At the r2SCAN+rVV10 level, Sr₂GeI₂ (No. 11) shows a net moment of 0.00 μB/formula unit.
At the DFT (PBE) level, Co₃Ge₂ (No. 187) (remark: other calculations of this phase find no net moment) shows a total spin moment of 1.95 μB/formula unit.
According to DFT (r2SCAN), Na₂Mn₃O₇ (No. 2) has a magnetic moment per formula unit of 0.00 μB.
At the vdW-DF-cx level, Tl₂MnBr₆ (No. 225) (remark: another spin order may be lower) shows a net magnetic moment of 3.00 μB/formula unit.
At the DFT (r2SCAN) level, Co₂NiPt (No. 63) shows a net moment per formula unit of 5.2 μB.
At the PBEsol+U level, NaEuHfWO₆ (No. 216) (remark: another spin order may be lower) shows a magnetic moment per formula unit of 6.96 μB.
According to LAK, Fe₃Mn₆GeSi₂ (No. 164) (remark: another spin order may be lower) has a magnetic moment per formula unit of 23.89 μB.
At the DFT-LDA level, Sc₃CoAl₄ (No. 229) (remark: another spin order may be lower) shows a total spin moment per formula unit of 0.75 μB.
According to r2SCAN+rVV10, caesium bismuth bromide (No. 8) has a magnetic moment per formula unit of 0.00 μB.
According to PBEsol+SOC, GdZrSb (No. 139) (remark: other calculations of this phase find no net moment) has a total magnetic moment of 7.45 μB per formula unit.
According to hybrid DFT (HSE06), LuAgF₄ (No. 174) has a total magnetic moment per formula unit of 0.00 μ_B.
At the DFT (r2SCAN) level, CaZn2F6 (C2/m) shows a net magnetic moment of 0.00 μB per formula unit.
At the DFT (r2SCAN) level, Ba3FeN3 (P63/m) shows a total spin moment per formula unit of 0.00 μB.
At the DFT (r2SCAN) level, BaSr₂(PO₄)₂ (No. 166) shows a net magnetic moment of 0.00 μB per formula unit.
According to r2SCAN+rVV10, sodium metaantimonite (No. 15) has a net moment per formula unit of 0.00 μB.
According to DFT (r2SCAN), Y₅Zr₃N₈ (No. 166) has a total spin moment of 0.00 μB/formula unit.
According to DFT-LDA, Re3S3SeTe2 (Cm) (remark: another spin order may be lower) has a total spin moment of 0.67 μB per formula unit.
At the optB86b-vdW level, 1T-vanadium(IV) telluride (remark: other calculations of this phase find no net moment) shows a total spin moment of 0.61 μB/formula unit.
At the DFT (PBE) level, Fe₃Ge (No. 221) shows a magnetic moment per formula unit of 6.40 μB.
According to HSEsol, Ni₃SO₆ (No. 146) (remark: not the ground state) has a magnetic moment per formula unit of 6.0 μB.
At the r2SCAN+rVV10 level, Sr(NO3)2 (Pa-3) shows a net moment per formula unit of 0.00 μB.
At the DFT (PBEsol) level, paraelectric hexagonal ScMnO₃ (remark: other calculations of this phase find no net moment) shows a total magnetic moment of 3.73 μB per formula unit.
According to DFT (r2SCAN), LiN (No. 175) has a magnetic moment of 0.00 μB per formula unit.
According to DFT (PBEsol), K2BaIrO4 (I-4m2) has a net moment per formula unit of 0.00 μB.